DFT results

With PET-OMAD-S (machine-learned potential), we obtain for PtCuAl₂ intermetallic (P-6m2, No. 187) a conventional cell volume (Z = 1) of 56.63 Å³.

Calculations on Ca3LaMn2Ir2O12 (P1) with r²SCAN+U yield a volume of the conventional unit cell (Z = 1) of 233.0 Å³ and a volume per atom of 11.65 Å³.

With SevenNet-0 (machine-learned potential), we obtain for InNi5 (P-62m) a unit cell volume of 73.32 Å³, a number of atoms in the cell of 6 and a volume per atom of 12.22 Å³.

Calculations on wurtzite MgS with DFT-r2SCAN yield a cell volume of 90.29 Å³ and a number of atoms in the cell of 4.

Calculations on Ta4W3Al (Pmmm) with DFT-PBEsol yield a conventional cell volume of 132.2 Å³, a number of atoms in the cell of 8 and a volume per atom of 16.52 Å³.

With rigid-ion Morse (force field), we obtain for ZrSi₂O₆ (C222, No. 21) a unit-cell volume of 319.3 Å³, a number of atoms in the cell of 18 and a volume per atom of 17.74 Å³.

Calculations on nickel boride (NiB) (Pnma, No. 62) with PET-OMat-S (machine-learned potential) yield a unit-cell volume of 64.36 Å³ and a number of formula units Z of 4.

With DFT-r2SCAN, we obtain for indium lead antimonide (In₈PbSb) (P4/m, No. 83) a unit cell volume of 271.9 Å³ and a number of formula units Z of 1.

Calculations on Sc3MoAl3Ge2 (P-62m) with DFT-PBEsol yield a cell volume of 158.8 Å³ and a number of atoms in the cell of 9.

With LAK, we obtain for cesium zinc phosphide (CsZnP) (P-6m2, No. 187) a unit cell volume of 88.40 Å³ and a number of atoms in the cell of 3.

With DFT-HSE06, we obtain for hafnium boride (Hf₂B) (R-3m, No. 166) a unit cell volume (hexagonal axes, Z = 6) of 294.2 Å³ and a volume per atom of 16.35 Å³.

With DFT-r2SCAN, we obtain for PdHoHS (P4/nmm, No. 129) a volume of the unit cell of 115.4 Å³ and a number of atoms in the cell of 8.

Calculations on ZnInAl₁₀ intermetallic (C2/m, No. 12) with DFT-PBEsol yield a unit cell volume (Z = 2) of 405.3 Å³.

With DFT-r2SCAN, we obtain for magnesium indium sulfide (MgIn₂S₄) (P4₁22, No. 91) a unit cell volume (28 atoms) of 623.3 Å³.

With PBE+D3, we obtain for GeSiO4 (Cmmm) a volume of the conventional unit cell of 107.0 Å³ and a number of formula units Z of 2.

With DFT-PBEsol, we obtain for Mg₃PdGa intermetallic (Pmmn, No. 59) a volume of the conventional unit cell of 186.9 Å³, a number of formula units Z of 2 and a volume per atom of 18.69 Å³.